Computed values

LiPdBe4 in F-43m by r2SCAN -> magnetic moment per atom 0.00 μ_B/atom
CrPdAg2 in P4/mmm by r2SCAN -> magnetic moment per atom 1.10 μ_B/atom
CeBiTe in P4/nmm, -3% biaxial strain in the (100) plane by BEEF-vdW -> magnetic moment per atom 0.27 μ_B/atom
CoNiTe2O2 in P4mm, -1.2% biaxial strain in the (001) plane by TASK -> magnetic moment per atom 0.52 μ_B/atom
K2NaLiMo6Se8 in P-1 by r2SCAN -> magnetic moment per atom 0.00 μ_B/atom
BiGaO4 in Cmmm by r2SCAN -> magnetic moment per atom 0.00 μ_B/atom
CsAlS2 in I4/mcm by r2SCAN -> magnetic moment per atom 0.00 μ_B/atom
Ge2As2Te5 in P-3m1 by optB86b-vdW -> magnetic moment per atom 0.00 μ_B/atom
La2AlCrO6 in C2/m by r²SCAN+U -> magnetic moment per atom 0.00 μ_B/atom
gamma-Co2Zn11 by r2SCAN -> magnetic moment per atom 0.11 μ_B/atom
SmTiGe in P4/nmm by r2SCAN (remark: 4f moments left out) -> magnetic moment per atom 0.15 μ_B/atom
Fe2Al3 in P-3m1, on the lattice of Fe2Ga3 by PBEsol+SOC -> magnetic moment per atom 0.72 μ_B/atom
Li3MgRh2O6 in C2/m by r2SCAN -> magnetic moment per atom 0.00 μ_B/atom
LiMnAl2 in Fm-3m by r2SCAN (remark: the magnetic order is undecided) -> magnetic moment per atom 0.84 μ_B/atom
Ti2Fe2RhPtGa2 in P-4m2 by r2SCAN -> magnetic moment per atom 0.00 μ_B/atom
Ni3Rh3Se8 in R-3m by r2SCAN -> magnetic moment per atom 0.00 μ_B/atom